DFT-r2SCAN gives CaGeP₂ (No. 15) a m_e* at 13° from a of 0.39 m_e, a b-axis electron effective mass of 0.48 m_e and an effective electron mass at 13° to the ab-plane normal of 4.5 m_e.
r²SCAN+rVV10 gives Cs₂CuBr₇ (No. 139) an effective mass of conduction electrons within the a–b plane of 0.20 m_e.
r²SCAN+rVV10 gives Sr₂CuO₂ICl (No. 107) an effective mass of conduction electrons within the a–b plane of 0.75 m_e.
r²SCAN+rVV10 gives In₂SnI₂Cl₂ (No. 71) an effective electron mass in the a direction of 0.35 m_e, a b-axis electron effective mass of 0.36 m_e and an electron m* (∥ c) of 1.6 m_e.
r²SCAN+rVV10 gives NbAsO₄ (No. 2) an electron effective mass at 14° from [110] of 1.4 m_e, an electron effective mass at 8° from [11̄0] of 2.2 m_e and an effective mass of electrons at an angle of 8° to the crystallographic c axis of 7.0 m_e.
r²SCAN+U gives V5O12 (P21/c) an effective mass of electrons at an angle of 13° to the crystallographic c axis of 2.9 m_e, an effective mass of electrons at an angle of 13° to the normal of the (100) plane of 6.0 m_e and a b-axis electron effective mass of 6.3 m_e.
DFT-r2SCAN predicts that gamma-salt of tartar has an effective electron mass at 18° to the ab-plane normal of 0.56 m_e, a b-axis electron effective mass of 0.66 m_e and a m_e* at 18° from a of 0.68 m_e.
DFT-r2SCAN gives La2CuInS5 (Pnma) a b-axis electron effective mass of 0.39 m_e, an effective electron mass in the a direction of 0.83 m_e and an electron m* (∥ c) of 2.2 m_e.
DFT-r2SCAN predicts that Ca2Cu2ZrS5 (C2/m) has a b-axis electron effective mass of 0.30 m_e, an electron effective mass at 10° from [101̄] of 0.43 m_e and an electron effective mass at 10° from [101] of 3.3 m_e.
DFT-r2SCAN gives Na₃Ta₃WN₈ (No. 166) an effective mass of conduction electrons within the a–b plane of 0.61 m_e and an electron m* (∥ c) of 2.2 m_e.